{"compound": "NaCl-type LiBr", "method": "PBE+D3", "unit cell volume (8 atoms) [Å³]": 155.6}
{"compound": "Li2Hf3N4", "space_group": "P63mc", "method": "r2SCAN", "volume of the conventional unit cell (18 atoms) [Å³]": 193.3, "volume per atom [Å³]": 10.74}
{"compound": "beta-TaNO", "space_group": "P21/c", "method": "PBE", "unit-cell volume [Å³]": 130.4, "number of atoms in the cell": 12}
{"compound": "MgCu2GeSe3Te", "space_group": "Cm", "method": "rVV10", "volume of the unit cell [Å³]": 404.6, "number of formula units Z": 2}